According to DFT-HSE06, CsFSe2Th [#11] has a theoretical min. direct gap of 3.35 eV, a theoretical band gap including spin-orbit coupling of 3.27 eV and a theoretical minimum direct band gap with spin-orbit coupling of 3.27 eV.
At the DFT-HSE06 level, Nb4O5 [#137] shows a theoretical min. direct gap of 0.90 eV and a theoretical band gap including spin-orbit coupling of 0.87 eV.
According to DFT-HSE06, F8HgLi2Sr [#2] has a theoretical min. direct gap of 1.56 eV, a theoretical band gap including spin-orbit coupling of 1.61 eV and a theoretical minimum direct band gap with spin-orbit coupling of 1.63 eV.
According to DFT-HSE06, Ni(NH2SO3)2·4H2O [P-1] has a theoretical min. direct gap of 6.47 eV.